DFT results

Ti2CGe MAX phase (space group P63/mmc) by r²SCAN -> atomic volume 13.3 Å3/atom